Computed values

| Formula | Symmetry | Theory | Remark | Result |
|---|---|---|---|---|
| TaNi₂Pt | I4/mmm | r2SCAN meta-GGA | - | total magnetic moment 0.00 μB per formula unit |
| AsN₃S₂₀Cl₄ | P1 | r2SCAN meta-GGA | - | net moment 0.00 μB/formula unit |
| Ti₆C₅O | P4/mmm | r2SCAN meta-GGA | - | net magnetic moment 0.00 μB per formula unit |
| BeWN₂ | R3m | r2SCAN meta-GGA | - | M_tot per f.u. 0.00 Bohr magnetons |
| LiPd2Te | Fm-3m | r2SCAN meta-GGA | - | net magnetic moment 0.00 μB per formula unit |
| ScAu₂Ga | Fm-3m | r²SCAN+rVV10 | - | total magnetic moment 0.00 μB/formula unit |
| Fe₂Ni₅Ga | Fmmm | r2SCAN meta-GGA | - | net moment 8.36 μB/formula unit |
| Sr₃Ga₂O₆ | R-3 | r²SCAN+rVV10 | - | magnetic moment 0.00 μB per formula unit |
| Zn₁₇Ti₁₅N₃₂ | P1 | r2SCAN meta-GGA | the magnetic order is undecided | total spin moment per formula unit 2.00 μB |
| Si₃As₄O₁₂ | P1 | r2SCAN meta-GGA | - | magnetic moment 0.00 μB/formula unit |
| Ni₃SO₆ | R3 | r²SCAN+rVV10 | not the ground state | total magnetization 6.0 μB per formula unit |
| Nd2PtO4 | Fmmm | HSE06 hybrid DFT | - | total magnetic moment per formula unit 0.00 μB |
| BaNb2Co2As4 | Imma | r²SCAN+rVV10 | - | total magnetization 0.00 μB per formula unit |
| AgI | R3m | r²SCAN+D4 | - | total magnetic moment per formula unit 0.00 μB |
| CdZn₃S₄ | P-43m | HSEsol | - | net moment 0.00 μB/formula unit |
| CuCrO₄ | Cmcm | r²SCAN+U+rVV10 | - | total magnetization 0.00 μB per formula unit |
| BaZrN₂ | P4/nmm | DFT (PBE) | - | total spin moment per formula unit 0.00 μB |
| Co2AgAl | P-6m2 | DFT-LDA | another spin order may be lower | total magnetic moment per formula unit 1.67 μB |
| La2Sn2O7 | Fd-3m | r2SCAN meta-GGA | - | magnetic moment 0.00 μB per formula unit |
| Ti₄Nb₃Bi | P4/mmm | r2SCAN meta-GGA | - | net moment per formula unit 0.00 μB |
| W₃Sn₂ | Pmmn | r2SCAN meta-GGA | - | total magnetic moment 0.00 μB/formula unit |
| BaMn2P2 | I4/mmm | r2SCAN meta-GGA | - | net magnetic moment 0.00 μB/formula unit |
| Na₃CeSb₂S₆ | C2/m | r2SCAN meta-GGA | - | net magnetic moment 1.00 μB/formula unit |
| Cr2(SO4)3 | R-3 | rev-vdW-DF2 | in its own antiferromagnetic order | magnetic moment 0.00 μB/formula unit |
| LaReB4 | Cmmm | r2SCAN meta-GGA | - | magnetic moment 0.00 μB/formula unit |
| GaAl2As3 | Cc | r2SCAN meta-GGA | - | net magnetic moment 0.00 μB per formula unit |
| scheelite LuNbO₄ | - | r2SCAN meta-GGA | - | net moment 0.00 μB/formula unit |
| Cs₂₃Ca₃GdNi₄F₄₈ | Cm | r²SCAN+U | the magnetic order is undecided | total magnetic moment 7.00 μB per formula unit |
| spinel MgIn₂S₄ | - | r2SCAN meta-GGA | - | magnetic moment 0.00 μB/formula unit |
| MnGa₄ | Im-3m | DFT (PBE) | - | magnetic moment per formula unit 0.00 μB |
| ScClF2 | C2/m | HSE06+D3 | - | total spin moment per formula unit 0.00 μB |
| Y₃Ag₂In | P-3m1 | r2SCAN meta-GGA | - | magnetic moment 0.00 μB per formula unit |